- orthorhombic Mg3SSe2 [Immm]: WC calculated E_gap 1.99 eV
- orthorhombic Y3SiS2 [Immm]: r²SCAN rigidity modulus 58.1 GPa, Young's modulus of elasticity 142 GPa, Poisson's ratio 0.22, volumetric mass density 4.39 g/cm3, bulk modulus −V(∂P/∂V) 84.2 GPa, universal elastic anisotropy index 0.59
- MoCo8 [I4/mmm]: BEEF-vdW (remark: doubtful: it includes the strain energy of another functional's geometry) E_form 0.10 eV/atom
- tetragonal BaCu2InSe4 [I-42m]: r2SCAN+rVV10 Ba-5d N(EF) per eV per Ba atom 0.14, Cu-3d N(EF) per eV per Cu atom 0.66, In-5s N(EF) per eV per In atom 0.011, In-5p N(EF) per eV per In atom 0.062, Se-4p N(EF) per eV per Se atom 0.51
- In4Sb2Se9 [Cm], on the lattice of Bi4Sb2Se9: HSE06+D3(BJ) calculated E_gap 0.60 eV
- triclinic InPSe2S2 [P1]: r2SCAN+rVV10 valence-band separation Ev1 − Ev2 0.42 eV
- angelellite (Fe4O3(AsO4)2): GW (G₀W₀@r2SCAN) calculated E_gap 2.60 eV
- GaAs1−xPx (x = 0.375)/InxGa1−xP (x = 0.6875) interface on GaAs(001): HSE06 + spin-orbit coupling ΔEc (In0.6875Ga0.3125P relative to GaAs0.625P0.375) -0.207 eV, ΔEv (GaAs0.625P0.375 relative to In0.6875Ga0.3125P) 0.272 eV, calculated band gap of GaAs0.625P0.375 1.605 eV, calculated band gap of In0.6875Ga0.3125P 1.670 eV
- tetragonal Cd4TeSeS2 [I-42m]: GW (G₀W₀@r2SCAN) calculated smallest direct gap 1.82 eV, quasiparticle renormalization factor Z at the VBM 0.77, quasiparticle residue at the bottom of the conduction band 0.80, calculated electronic band gap Eg with SOC included 1.68 eV, calculated spin-orbit-corrected direct band-gap energy 1.68 eV
- orthorhombic ordered MgTe0.75S0.25 [Pmn2_1], p-type transport: HSE06 + spin-orbit coupling thermopower at 900 K for a doping level of 1e+18 cm⁻³ 733 uV/K, thermopower at 900 K for a doping level of 1e+19 cm⁻³ 535 uV/K, thermopower at 900 K for a doping level of 1e+20 cm⁻³ 338 uV/K, thermopower at 900 K for a doping level of 1e+21 cm⁻³ 149 uV/K
- monoclinic Be2GeSiAs4 [Pc], H interstitial (H_i): r2SCAN+rVV10, against HSE06's band edges defect donor level below the conduction band edge 0.87 eV, acceptor ionization energy ΔEA from the valence band edge 0.49 eV, depth of the defect's deepest level from the nearer band edge 0.49 eV, E_f(H_i⁺, EF = E_VBM) 1.51 eV
- monoclinic C13H14ClN [P2_1]: r2SCAN+rVV10 number of electrons in occupied 2p states per C atom 2.9, C 2p-band center vs. VBM (occupied states) -4.85 eV, number of electrons in occupied 1s states per H atom 0.6, H 1s-band center vs. VBM (occupied states) -6.24 eV, number of electrons in occupied 2p states per N atom 3.8, N 2p-band center vs. VBM (occupied states) -8.19 eV
- AuBi2As [R3m]: r2SCAN+rVV10 Bi–As nearest-neighbor distance 2.95 Å, Au–Bi nearest-neighbor distance 2.96 Å
- orthorhombic KRbPdH2 [Cmcm]: GGA-PBEsol E_form -0.23 eV/atom
- rhombohedral Na2Ba5Mg3H18 [R-3]: r²SCAN rigidity modulus 23 GPa, Young's modulus of elasticity 55 GPa
- tetragonal MgGa2SiAs4 [I-42m], Al-for-Mg substitution (Al_Mg), in the growth that favours it most: r2SCAN with HSE06 band edges E_f(q = +1, EF = E_VBM) -0.61 eV, E_f(q = 0, EF = E_VBM) 0.93 eV
- rhombohedral SrCo(SeO4)2 [R-3]: r2SCAN+U high-frequency edge of the phonon DOS 908 cm⁻¹, zone-center wavenumber νLO of the highest longitudinal mode 903 cm⁻¹, first moment of the normalized phonon density of states 378 cm⁻¹, ΘD from the first moment of the phonon DOS 726 K, largest gap in the phonon spectrum 335 cm⁻¹, zero-point energy correction 70.4 meV per atom
- orthorhombic Rh5Ga2P [Pbam]: r²SCAN ⟨q_Bader⟩(Rh) -0.29 e, ⟨q_Bader⟩(Ga) 0.67 e, ⟨q_Bader⟩(P) 0.10 e
- tetragonal LaFeCoP2 [I-4m2]: r²SCAN electric field gradient Vzz at Co -1.22 ×10²¹ V/m², asymmetry parameter η of the Co EFG tensor 0.00, absolute value of the nuclear quadrupole coupling constant of cobalt 12.4 MHz, maximum cobalt nuclear quadrupole resonance (NQR) frequency 2.66 MHz, electric field gradient Vzz at P -0.86 ×10²¹ V/m², asymmetry parameter η of the P EFG tensor 0.12
- monoclinic CeTa3O9 [C2/m]: r2SCAN+U net magnetic moment μ 0.00 Bohr magnetons per atom
- orthorhombic Lu3Pd2Ga9 [Immm]: GGA-PBEsol bulk modulus B0 104 GPa
- zinc-blende AlAs, vacancy–Si complex (V_Al–Si_Al): HSE (remark: Si_Al–v_Al can rearrange into a lower defect; v_Al(+1) can rearrange into a lower defect; v_Al can rearrange into a lower defect) pairing energy for EF at the VBM (positive means attraction) 0.07 eV
- CoSn-type FeSn, neutral Sn vacancy (V_Sn), site 2d at 1/3 2/3 0.5, Sn-rich: r²SCAN (remark: ends as Fe on Sn's site beside a vacancy of Fe) defect formation energy (no ionic relaxation) 2.18 eV, change in net magnetisation 0.9 μ_B
- Pd2AuHg [Fm-3m]: r2SCAN, from the optical spectrum Drude plasma energy ħω_p 5.82 eV